- C20H12N4S4 [C2/c], at p = 3 GPa: PET-OMat-S+D3(BJ) (machine-learned potential) (remark: without LO-TO splitting) maximum zone-center phonon frequency (no LO-TO splitting) 3199 cm^-1
- magnesium aluminum oxide spinel [Fd-3m]: r2SCAN for the defects, against the other code's G0W0 band edges Fermi-level limit for hole doping measured upward from the one-shot GW valence band top 3.52 eV, n-type doping limit below the G0W0 CBM 1.62 eV
- CoRh4Pt [P4/mmm]: r²SCAN enthalpy of formation 0.01 eV per atom
- Ba5Bi3F [I4/mcm]: HSE computed electronic band gap 1.00 eV
- α-gold monoselenide: r2SCAN+rVV10 absorption cross section per unit volume of a small sphere in water from 400 to 700 nm 12 μm²/μm³, absorption cross section per unit volume of a small sphere in water from 700 to 1350 nm 1.9 μm²/μm³
- Mn6Se4TeS [Cm]: r²SCAN net magnetic moment μ 2.50 μ_B/atom
- ordered TiSb0.5As0.25P0.25 [P-3m1]: r²SCAN DOS at EF 0.36 per eV per atom
- SrCu2O4 [I41/a]: r²SCAN C11 166 GPa, C12 71.6 GPa, C13 92.0 GPa, C33 331 GPa, C44 49.1 GPa, C66 34.6 GPa
- ScPt5Sb [P4/mmm]: GGA-PBEsol volume per atom 17.0 Å3/atom
- InMo3Te3 [P63/m]: r²SCAN net magnetic moment μ 0.00 μ_B/atom
- brookite titania, uniaxial [001] strain of -1.6%: GGA-PBEsol E_strain 1.811 meV/atom, σ_uniaxial (tensile > 0) -3.392 GPa
- Sc2V2Ge2C [I4/mmm]: r²SCAN per-atom electron population of the occupied Sc(3d) states 1.8, occupied Sc 3d band center relative to the Fermi level -2.29 eV, per-atom electron population of the occupied V(3d) states 3.9, occupied V 3d band center relative to the Fermi level -2.34 eV, per-atom electron population of the occupied Ge(4s) states 1.4, occupied Ge 4s band center relative to the Fermi level -9.07 eV